Computed values

CuGdO3 [Pnma, no. 62]
functional: DFT-r2SCAN
vib. entropy (50 K): 7.0 J/(mol K)
vib. entropy (100 K): 26.0 J/(mol K)
vib. entropy (200 K): 67.0 J/(mol K)
vib. entropy (298 K): 103.0 J/(mol K)
vib. entropy (600 K): 179.0 J/(mol K)
vib. entropy (1000 K): 240.5 J/(mol K)

pyrochlore cadmium osmate (Cd2Os2O7)
functional: DFT-r2SCAN
vib. entropy (50 K): 22 J/(mol K)
vib. entropy (100 K): 73 J/(mol K)
vib. entropy (200 K): 169 J/(mol K)
vib. entropy (298 K): 249 J/(mol K)
vib. entropy (600 K): 416 J/(mol K)
vib. entropy (1000 K): 549 J/(mol K)

Ca2PF [Pmmn]
functional: DFT-r2SCAN
vib. entropy (50 K): 5.6 J/(mol K)
vib. entropy (100 K): 27.6 J/(mol K)
vib. entropy (200 K): 74.8 J/(mol K)
vib. entropy (298 K): 109.2 J/(mol K)
vib. entropy (600 K): 175.6 J/(mol K)
vib. entropy (1000 K): 226.0 J/(mol K)

PtMgAsO6 [P-31c, no. 163]
functional: DFT-r2SCAN
vib. entropy (50 K): 6.3 J/(mol K)
vib. entropy (100 K): 27.9 J/(mol K)
vib. entropy (200 K): 85.5 J/(mol K)
vib. entropy (298 K): 141.3 J/(mol K)
vib. entropy (600 K): 270.9 J/(mol K)
vib. entropy (1000 K): 378.9 J/(mol K)

Sn2Zn2BaO7 [I4/mmm, no. 139]
functional: DFT-r2SCAN
vib. entropy (50 K): 20 J/(mol K)
vib. entropy (100 K): 76 J/(mol K)
vib. entropy (200 K): 187 J/(mol K)
vib. entropy (298 K): 277 J/(mol K)
vib. entropy (600 K): 463 J/(mol K)
vib. entropy (1000 K): 611 J/(mol K)

TaSb3S8 [R-3m, no. 166]
functional: r2SCAN+rVV10
vib. entropy (50 K): 50 J/(mol K)
vib. entropy (100 K): 136 J/(mol K)
vib. entropy (200 K): 287 J/(mol K)
vib. entropy (298 K): 392 J/(mol K)
vib. entropy (600 K): 593 J/(mol K)
vib. entropy (1000 K): 744 J/(mol K)

WSrF5 [C2/c, no. 15]
functional: r2SCAN+U
vib. entropy (50 K): 27.3 J/(mol K)
vib. entropy (100 K): 74.9 J/(mol K)
vib. entropy (200 K): 154.0 J/(mol K)
vib. entropy (298 K): 211.4 J/(mol K)
vib. entropy (600 K): 324.8 J/(mol K)
vib. entropy (1000 K): 411.6 J/(mol K)

BeCa2Ge2O7 [P-42_1m, no. 113]
functional: DFT-r2SCAN
vib. entropy (50 K): 16 J/(mol K)
vib. entropy (100 K): 55 J/(mol K)
vib. entropy (200 K): 143 J/(mol K)
vib. entropy (298 K): 218 J/(mol K)
vib. entropy (600 K): 390 J/(mol K)
vib. entropy (1000 K): 533 J/(mol K)

ordered Hg0.75Cd0.25S [Pmn2_1, no. 31]
functional: r2SCAN+rVV10
vib. entropy (50 K): 22.8 J/(mol K)
vib. entropy (100 K): 41.0 J/(mol K)
vib. entropy (200 K): 67.6 J/(mol K)
vib. entropy (298 K): 85.8 J/(mol K)
vib. entropy (600 K): 119.4 J/(mol K)
vib. entropy (1000 K): 144.6 J/(mol K)

C3H9AlO9 [R-3, no. 148]
functional: r2SCAN+rVV10
vib. entropy (50 K): 26 J/(mol K)
vib. entropy (100 K): 79 J/(mol K)
vib. entropy (200 K): 183 J/(mol K)
vib. entropy (298 K): 271 J/(mol K)
vib. entropy (600 K): 484 J/(mol K)
vib. entropy (1000 K): 691 J/(mol K)

Sn2CdBeP4 [I-4, no. 82]
functional: DFT-r2SCAN
vib. entropy (50 K): 25.6 J/(mol K)
vib. entropy (100 K): 71.2 J/(mol K)
vib. entropy (200 K): 155.2 J/(mol K)
vib. entropy (298 K): 220.0 J/(mol K)
vib. entropy (600 K): 349.6 J/(mol K)
vib. entropy (1000 K): 448.8 J/(mol K)

FeLiSe4O10 [Pnc2, no. 30]
functional: r2SCAN+U
vib. entropy (50 K): 27 J/(mol K)
vib. entropy (100 K): 93 J/(mol K)
vib. entropy (200 K): 229 J/(mol K)
vib. entropy (298 K): 339 J/(mol K)
vib. entropy (600 K): 579 J/(mol K)
vib. entropy (1000 K): 773 J/(mol K)

TiCu2Ag2S4 [I-42m, no. 121]
functional: DFT-r2SCAN
vib. entropy (50 K): 50.4 J/(mol K)
vib. entropy (100 K): 118.8 J/(mol K)
vib. entropy (200 K): 230.4 J/(mol K)
vib. entropy (298 K): 308.7 J/(mol K)
vib. entropy (600 K): 457.2 J/(mol K)
vib. entropy (1000 K): 570.6 J/(mol K)

AlSbO3 [R-3]
functional: r2SCAN+rVV10
vib. entropy (50 K): 6.0 J/(mol K)
vib. entropy (100 K): 19.5 J/(mol K)
vib. entropy (200 K): 51.5 J/(mol K)
vib. entropy (298 K): 82.0 J/(mol K)
vib. entropy (600 K): 153.5 J/(mol K)
vib. entropy (1000 K): 213.5 J/(mol K)

K2PbO3 [Pnma]
functional: DFT-r2SCAN
vib. entropy (50 K): 21.6 J/(mol K)
vib. entropy (100 K): 62.4 J/(mol K)
vib. entropy (200 K): 130.8 J/(mol K)
vib. entropy (298 K): 180.0 J/(mol K)
vib. entropy (600 K): 277.2 J/(mol K)
vib. entropy (1000 K): 351.6 J/(mol K)

CaCsP3O9 [Pnma, no. 62]
functional: DFT-r2SCAN
vib. entropy (50 K): 38 J/(mol K)
vib. entropy (100 K): 98 J/(mol K)
vib. entropy (200 K): 199 J/(mol K)
vib. entropy (298 K): 281 J/(mol K)
vib. entropy (600 K): 468 J/(mol K)
vib. entropy (1000 K): 629 J/(mol K)